DFT results

- Rb$_{3}$K$_{5}$H$_{8}$ (space group No. 166): r2SCAN meta-GGA heat capacity at 50 K and constant volume 125 J/(mol K), heat capacity at 100 K and constant volume 181 J/(mol K), heat capacity at 200 K and constant volume 250 J/(mol K), heat capacity at 298 K and constant volume 304 J/(mol K), heat capacity at 600 K and constant volume 368 J/(mol K), heat capacity at 1000 K and constant volume 387 J/(mol K)
- MnSe (space group P63mc): r2SCAN meta-GGA heat capacity at 50 K and constant volume 18.0 J/(mol K), heat capacity at 100 K and constant volume 33.6 J/(mol K), heat capacity at 200 K and constant volume 44.6 J/(mol K), heat capacity at 298 K and constant volume 47.4 J/(mol K), heat capacity at 600 K and constant volume 49.2 J/(mol K), heat capacity at 1000 K and constant volume 49.6 J/(mol K) [experimental value: MnSe (Fm-3m): heat capacity 51.3 J/(mol K) (298 K)]
- SiH (space group No. 164): r2SCAN+rVV10 heat capacity at 50 K and constant volume 5.6 J/(mol K), heat capacity at 100 K and constant volume 11.0 J/(mol K), heat capacity at 200 K and constant volume 21.2 J/(mol K), heat capacity at 298 K and constant volume 28.8 J/(mol K), heat capacity at 600 K and constant volume 38.6 J/(mol K), heat capacity at 1000 K and constant volume 43.8 J/(mol K)
- Ni$_{3}$B (trinickel boride) (space group No. 62): r2SCAN meta-GGA heat capacity at 50 K and constant volume 11.6 J/(mol K), heat capacity at 100 K and constant volume 39.6 J/(mol K), heat capacity at 200 K and constant volume 70.4 J/(mol K), heat capacity at 298 K and constant volume 83.2 J/(mol K), heat capacity at 600 K and constant volume 94.8 J/(mol K), heat capacity at 1000 K and constant volume 98.0 J/(mol K) [experimental value: heat capacity 89.6 J/(mol K) (298 K)]
- NaC3H2O3N3·H2O (space group P-1): r2SCAN+rVV10 heat capacity at 50 K and constant volume 33 J/(mol K), heat capacity at 100 K and constant volume 78 J/(mol K), heat capacity at 200 K and constant volume 134 J/(mol K), heat capacity at 298 K and constant volume 174 J/(mol K), heat capacity at 600 K and constant volume 258 J/(mol K), heat capacity at 1000 K and constant volume 309 J/(mol K)
- Pd$_{3}$Se$_{2}$ (space group No. 155): r2SCAN meta-GGA heat capacity at 50 K and constant volume 43.0 J/(mol K), heat capacity at 100 K and constant volume 88.5 J/(mol K), heat capacity at 200 K and constant volume 113.5 J/(mol K), heat capacity at 298 K and constant volume 119.5 J/(mol K), heat capacity at 600 K and constant volume 123.5 J/(mol K), heat capacity at 1000 K and constant volume 124.0 J/(mol K)
- Ba$_{2}$CoSbO$_{6}$ (space group No. 139): r2SCAN+U heat capacity at 50 K and constant volume 37 J/(mol K), heat capacity at 100 K and constant volume 99 J/(mol K), heat capacity at 200 K and constant volume 172 J/(mol K), heat capacity at 298 K and constant volume 206 J/(mol K), heat capacity at 1000 K and constant volume 245 J/(mol K)
- MgMnSc$_{4}$S$_{8}$ (space group No. 160): r2SCAN meta-GGA heat capacity at 50 K and constant volume 63 J/(mol K), heat capacity at 100 K and constant volume 172 J/(mol K), heat capacity at 200 K and constant volume 280 J/(mol K), heat capacity at 298 K and constant volume 315 J/(mol K), heat capacity at 600 K and constant volume 340 J/(mol K), heat capacity at 1000 K and constant volume 346 J/(mol K)